[HISS] HfZrCo2Pt2Zn2 in P-4m2 (remark: another spin order may be lower): magnetic moment = 2.01 μB/formula unit